First-principles data

r²SCAN run on VSnS2Se2 (space group Pm) (remark: another spin order may be lower) finished: net magnetic moment = 1.00 μB/formula unit